Simulation summary

| Crystal | Symmetry | Functional | Result |
|---|---|---|---|
| ZnTiSnP$_3$O$_{12}$ | No. 161 | r²SCAN+U | electrons per atom (filled shells, Zn 3d) 10; band centre from the valence band top (filled shells, Zn 3d) -7.26 eV; electrons per atom (filled shells, Ti 3d) 2.1; band centre from the valence band top (filled shells, Ti 3d) -3.50 eV; electrons per atom (filled shells, Sn 5s) 0.6; band centre from the valence band top (filled shells, Sn 5s) -11.16 eV |
| Pt$_5$MnGe | No. 123 | r2SCAN | electrons per atom (filled shells, Ge 4p) 2.8; band centre from the Fermi level (filled shells, Ge 4p) -4.70 eV |
| Re$_2$Cs$_3$OCl$_{10}$ | No. 139 | r²SCAN+rVV10 | electrons per atom (filled shells, Cs 5p) 6.0; band centre from the valence band top (filled shells, Cs 5p) -7.31 eV; electrons per atom (filled shells, Re 5d) 4.8; band centre from the valence band top (filled shells, Re 5d) -3.67 eV; electrons per atom (filled shells, O 2p) 4.6; band centre from the valence band top (filled shells, O 2p) -5.84 eV |
| Rb3CeY2Te6 | C2/m | r²SCAN+rVV10 | electrons per atom (filled shells, Te 5s) 1.7; band centre from the valence band top (filled shells, Te 5s) -10.55 eV; electrons per atom (filled shells, Te 5p) 4.8; band centre from the valence band top (filled shells, Te 5p) -2.18 eV |
| C$_{13}$H$_{13}$Cl$_4$N$_2$OSb | No. 2 | r²SCAN+rVV10 | electrons per atom (filled shells, Sb 5p) 1.6; band centre from the valence band top (filled shells, Sb 5p) -3.53 eV; electrons per atom (filled shells, C 2p) 2.8; band centre from the valence band top (filled shells, C 2p) -5.01 eV; electrons per atom (filled shells, O 2p) 4.9; band centre from the valence band top (filled shells, O 2p) -3.79 eV |
| C$_{11}$H$_9$F$_2$N$_5$OS | No. 2 | r²SCAN+rVV10 | electrons per atom (filled shells, C 2p) 2.5; band centre from the valence band top (filled shells, C 2p) -5.54 eV; electrons per atom (filled shells, H 1s) 0.6; band centre from the valence band top (filled shells, H 1s) -6.27 eV; electrons per atom (filled shells, O 2p) 4.6; band centre from the valence band top (filled shells, O 2p) -4.18 eV |
| Y2MnIr3 | R-3m | r2SCAN | electrons per atom (filled shells, Y 4d) 2.2; band centre from the Fermi level (filled shells, Y 4d) -2.75 eV; electrons per atom (filled shells, Mn 3d) 5.6; band centre from the Fermi level (filled shells, Mn 3d) -2.91 eV; electrons per atom (filled shells, Ir 5d) 8.0; band centre from the Fermi level (filled shells, Ir 5d) -2.93 eV |
| PdEuSi$_3$ | No. 107 | r2SCAN | electrons per atom (filled shells, Eu 5d) 1.9; band centre from the Fermi level (filled shells, Eu 5d) -3.81 eV; electrons per atom (filled shells, Eu 4f) 6.8; band centre from the Fermi level (filled shells, Eu 4f) -0.44 eV; electrons per atom (filled shells, Pd 4d) 9.2; band centre from the Fermi level (filled shells, Pd 4d) -4.55 eV |
| C26H40P2 | P-1 | r²SCAN+rVV10 | electrons per atom (filled shells, C 2p) 3.2; band centre from the valence band top (filled shells, C 2p) -5.03 eV; electrons per atom (filled shells, H 1s) 0.7; band centre from the valence band top (filled shells, H 1s) -5.11 eV; electrons per atom (filled shells, P 3p) 3.0; band centre from the valence band top (filled shells, P 3p) -2.48 eV |
| FeLaSi | No. 62 | r2SCAN | electrons per atom (filled shells, La 5d) 2.5; band centre from the Fermi level (filled shells, La 5d) -2.44 eV; electrons per atom (filled shells, La 4f) 0.2; band centre from the Fermi level (filled shells, La 4f) -1.69 eV; electrons per atom (filled shells, Fe 3d) 6.7; band centre from the Fermi level (filled shells, Fe 3d) -2.47 eV |
| C$_{16}$H$_{11}$ClOSe | No. 2 | r²SCAN+rVV10 | electrons per atom (filled shells, Se 4p) 2.7; band centre from the valence band top (filled shells, Se 4p) -4.46 eV; electrons per atom (filled shells, Cl 3p) 5.1; band centre from the valence band top (filled shells, Cl 3p) -3.75 eV |
| Np$_3$ScRb$_2$O$_{12}$ | No. 12 | r²SCAN+U | electrons per atom (filled shells, Rb 4p) 6.0; band centre from the valence band top (filled shells, Rb 4p) -9.52 eV; electrons per atom (filled shells, Sc 3d) 1.1; band centre from the valence band top (filled shells, Sc 3d) -3.00 eV; electrons per atom (filled shells, Np 6d) 1.7; band centre from the valence band top (filled shells, Np 6d) -3.27 eV |
| TcHBrCl$_6$ | No. 1 | r²SCAN+rVV10 | electrons per atom (filled shells, Tc 4d) 5.2; band centre from the valence band top (filled shells, Tc 4d) -2.97 eV; electrons per atom (filled shells, H 1s) 0.5; band centre from the valence band top (filled shells, H 1s) -6.54 eV; electrons per atom (filled shells, Br 4p) 4.9; band centre from the valence band top (filled shells, Br 4p) -1.89 eV |
| Hf2PtGe2 | C2/m | r2SCAN | electrons per atom (filled shells, Hf 5d) 3.1; band centre from the Fermi level (filled shells, Hf 5d) -2.83 eV; electrons per atom (filled shells, Pt 5d) 8.9; band centre from the Fermi level (filled shells, Pt 5d) -4.73 eV; electrons per atom (filled shells, Ge 4s) 1.3; band centre from the Fermi level (filled shells, Ge 4s) -9.93 eV |
| PaCeSe$_3$ | No. 62 | r²SCAN+rVV10 | electrons per atom (filled shells, Ce 5d) 1.8; electrons per atom (filled shells, Ce 4f) 1.3; band centre from the Fermi level (filled shells, Ce 4f) -0.62 eV; electrons per atom (filled shells, Pa 6d) 2.5; electrons per atom (filled shells, Pa 5f) 1.8; band centre from the Fermi level (filled shells, Pa 5f) -1.09 eV |
| Mg$_3$Si$_2$ | No. 96 | r2SCAN | electrons per atom (filled shells, Si 3p) 3.9; band centre from the Fermi level (filled shells, Si 3p) -3.24 eV |
| Co$_4$La$_3$P$_4$ | No. 71 | r2SCAN | electrons per atom (filled shells, La 5d) 2.3; electrons per atom (filled shells, La 4f) 0.2; band centre from the Fermi level (filled shells, La 4f) -1.82 eV; electrons per atom (filled shells, Co 3d) 8.0; band centre from the Fermi level (filled shells, Co 3d) -1.64 eV; electrons per atom (filled shells, P 3p) 3.7 |
| C$_6$H$_9$ClN$_2$O$_6$S | No. 4 | r²SCAN+rVV10 | electrons per atom (filled shells, C 2p) 2.9; band centre from the valence band top (filled shells, C 2p) -4.16 eV; electrons per atom (filled shells, H 1s) 0.6; band centre from the valence band top (filled shells, H 1s) -6.25 eV; electrons per atom (filled shells, O 2p) 4.8; band centre from the valence band top (filled shells, O 2p) -2.89 eV |
| Ag$_2$SiAs$_2$ | No. 122 | r2SCAN | electrons per atom (filled shells, Ag 4d) 9.8; band centre from the valence band top (filled shells, Ag 4d) -4.59 eV; electrons per atom (filled shells, Si 3p) 2.5; electrons per atom (filled shells, As 4s) 1.6; band centre from the valence band top (filled shells, As 4s) -11.59 eV; electrons per atom (filled shells, As 4p) 3.9 |
| beta-Sb$_2$Te$_3$ | No. 12 | r²SCAN+rVV10 | electrons per atom (filled shells, Sb 5s) 1.9; band centre from the Fermi level (filled shells, Sb 5s) -9.28 eV; electrons per atom (filled shells, Sb 5p) 2.9; band centre from the Fermi level (filled shells, Sb 5p) -3.82 eV; electrons per atom (filled shells, Te 5s) 1.9; band centre from the Fermi level (filled shells, Te 5s) -11.64 eV |
| Al$_6$Fe$_6$Ca | No. 71 | r2SCAN | electrons per atom (filled shells, Fe 3d) 6.8; band centre from the Fermi level (filled shells, Fe 3d) -2.28 eV; electrons per atom (filled shells, Al 3p) 2.4; band centre from the Fermi level (filled shells, Al 3p) -3.28 eV |
| Sr$_2$SiSe$_4$ | No. 11 | r²SCAN+rVV10 | electrons per atom (filled shells, Si 3p) 2.3; electrons per atom (filled shells, Se 4p) 5.0; band centre from the valence band top (filled shells, Se 4p) -1.98 eV |
| Ga$_2$In$_2$Au$_3$ | No. 12 | r2SCAN | electrons per atom (filled shells, Au 5d) 9.6; band centre from the Fermi level (filled shells, Au 5d) -5.23 eV; electrons per atom (filled shells, In 5s) 1.4; band centre from the Fermi level (filled shells, In 5s) -5.25 eV; electrons per atom (filled shells, In 5p) 1.9; band centre from the Fermi level (filled shells, In 5p) -3.86 eV |
| Ba$_3$ScCO$_3$F$_7$ | No. 63 | r2SCAN | electrons per atom (filled shells, Ba 5p) 5.9; band centre from the valence band top (filled shells, Ba 5p) -9.77 eV; electrons per atom (filled shells, Sc 3d) 1.0; band centre from the valence band top (filled shells, Sc 3d) -3.35 eV; electrons per atom (filled shells, C 2p) 1.4; band centre from the valence band top (filled shells, C 2p) -5.22 eV |
| Cr$_3$Zn$_2$O$_8$ | No. 186 | r²SCAN+U | electrons per atom (filled shells, Zn 3d) 9.9; band centre from the valence band top (filled shells, Zn 3d) -4.72 eV; electrons per atom (filled shells, Cr 3d) 3.9; band centre from the valence band top (filled shells, Cr 3d) -3.03 eV; electrons per atom (filled shells, O 2p) 5.0; band centre from the valence band top (filled shells, O 2p) -3.42 eV |
| Ga$_7$Co$_5$Y | No. 44 | r2SCAN | electrons per atom (filled shells, Ga 4p) 2.3; band centre from the Fermi level (filled shells, Ga 4p) -4.10 eV |
| Na3Li2AgCl6 | C2/m | r2SCAN | electrons per atom (filled shells, Ag 4d) 9.9; band centre from the valence band top (filled shells, Ag 4d) -1.47 eV; electrons per atom (filled shells, Cl 3p) 5.7; band centre from the valence band top (filled shells, Cl 3p) -2.41 eV |
| Rh$_3$LaBa$_7$ | No. 160 | r²SCAN+rVV10 | electrons per atom (filled shells, Rh 4d) 8.9; band centre from the Fermi level (filled shells, Rh 4d) -1.91 eV |
| ZrLaTe$_3$ | No. 12 | r²SCAN+rVV10 | electrons per atom (filled shells, La 5d) 2.0; electrons per atom (filled shells, La 4f) 0.2; band centre from the Fermi level (filled shells, La 4f) -2.01 eV; electrons per atom (filled shells, Zr 4d) 3.0; band centre from the Fermi level (filled shells, Zr 4d) -2.66 eV; electrons per atom (filled shells, Te 5s) 1.7 |
| TcPaH$_5$ | No. 71 | r2SCAN | electrons per atom (filled shells, Pa 6d) 2.6; band centre from the Fermi level (filled shells, Pa 6d) -5.13 eV; electrons per atom (filled shells, Pa 5f) 1.8; band centre from the Fermi level (filled shells, Pa 5f) -2.02 eV; electrons per atom (filled shells, Tc 4d) 6.2; band centre from the Fermi level (filled shells, Tc 4d) -2.79 eV |
| hexagonal InFeO$_3$ | No. 194 | r²SCAN+U | electrons per atom (filled shells, Fe 3d) 5.7; band centre from the valence band top (filled shells, Fe 3d) -5.75 eV; electrons per atom (filled shells, In 5s) 0.5; band centre from the valence band top (filled shells, In 5s) -4.99 eV; electrons per atom (filled shells, In 5p) 0.7; band centre from the valence band top (filled shells, In 5p) -3.36 eV |
| C$_2$H$_8$N$_2$S$_2$Zn$_2$ | No. 61 | r²SCAN+rVV10 | electrons per atom (filled shells, C 2p) 2.9; band centre from the valence band top (filled shells, C 2p) -6.15 eV; electrons per atom (filled shells, S 3p) 5.2; band centre from the valence band top (filled shells, S 3p) -1.65 eV |